DFT results

Y₃Ni₇Si₂ (R3̄m, #166) | r2SCAN meta-GGA | unscreened plasma energy of free electrons 3.32 eV | least unscreened plasma energy over polarisations 2.97 eV | lowest plasmon 14.84 eV | plasmonic quality −ε1/ε2 at 633 nm 0.34 | sunlight absorbed by an opaque piece 40 % | daylight through a 10 nm film 30 %
Sr₂RhGe₂ (C2/m, #12) | r2SCAN meta-GGA | unscreened plasma energy of free electrons 2.59 eV | least unscreened plasma energy over polarisations 1.67 eV | lowest plasmon 12.80 eV | sunlight absorbed by an opaque piece 54 % | daylight through a 10 nm film 34 % | width of hyperbolic range 0.00 eV
CeRu4B4 (I41/acd) | r2SCAN meta-GGA | unscreened plasma energy of free electrons 1.19 eV | least unscreened plasma energy over polarisations 1.09 eV | lowest plasmon 20.13 eV | sunlight absorbed by an opaque piece 41 % | daylight through a 10 nm film 15 % | width of hyperbolic range 0.00 eV
Ca₃HfTa₃N₈ (R3̄m, #166) | r2SCAN meta-GGA | unscreened plasma energy of free electrons 3.16 eV | least unscreened plasma energy over polarisations 2.90 eV | lowest plasmon 1.13 eV | width of clear window above plasmon 0.03 eV | sunlight absorbed by an opaque piece 69 % | daylight through a 10 nm film 78 %
Mg2ZrZn (P4mm) | r2SCAN meta-GGA | unscreened plasma energy of free electrons 4.41 eV | least unscreened plasma energy over polarisations 2.72 eV | lowest plasmon 13.31 eV | sunlight absorbed by an opaque piece 38 % | daylight through a 10 nm film 16 % | width of hyperbolic range 0.00 eV
PtTi₃Te₆ (R3̄, #148) | r2SCAN meta-GGA | unscreened plasma energy of free electrons 2.29 eV | least unscreened plasma energy over polarisations 2.18 eV | lowest plasmon 17.89 eV | sunlight absorbed by an opaque piece 52 % | daylight through a 10 nm film 33 % | width of hyperbolic range 0.00 eV
Sc₂AgS (Cmcm, #63) | r2SCAN meta-GGA | unscreened plasma energy of free electrons 3.51 eV | least unscreened plasma energy over polarisations 1.89 eV | lowest plasmon 11.65 eV | plasmonic quality −ε1/ε2 at 633 nm 0.78 | sunlight absorbed by an opaque piece 43 % | daylight through a 10 nm film 48 %
Hf3Zr4 (P63/m) | r2SCAN meta-GGA | unscreened plasma energy of free electrons 3.64 eV | least unscreened plasma energy over polarisations 3.43 eV | lowest plasmon 9.60 eV | plasmonic quality −ε1/ε2 at 633 nm 0.04 | sunlight absorbed by an opaque piece 39 % | daylight through a 10 nm film 16 %
TiTaMo (Cm, #8) | r2SCAN meta-GGA | unscreened plasma energy of free electrons 4.10 eV | least unscreened plasma energy over polarisations 3.88 eV | lowest plasmon 10.43 eV | plasmonic quality −ε1/ε2 at 633 nm 0.05 | sunlight absorbed by an opaque piece 37 % | daylight through a 10 nm film 21 %
Sr₂Rh₃Ga₅ (Ibam, #72) | r2SCAN meta-GGA | unscreened plasma energy of free electrons 2.94 eV | least unscreened plasma energy over polarisations 2.78 eV | lowest plasmon 13.38 eV | plasmonic quality −ε1/ε2 at 633 nm 0.44 | sunlight absorbed by an opaque piece 39 % | daylight through a 10 nm film 32 %
TiTaNi4 (P4/mmm) | r2SCAN meta-GGA | unscreened plasma energy of free electrons 4.00 eV | least unscreened plasma energy over polarisations 2.80 eV | lowest plasmon 13.86 eV | sunlight absorbed by an opaque piece 47 % | daylight through a 10 nm film 16 % | width of hyperbolic range 0.00 eV
cubic Laves phase NaAu₂ | r2SCAN meta-GGA | unscreened plasma energy of free electrons 5.81 eV | plasmonic quality −ε1/ε2 at 633 nm 1.8 | sunlight absorbed by an opaque piece 32 % | daylight through a 10 nm film 49 % | mean interband ε2 from 800 to 2500 nm 25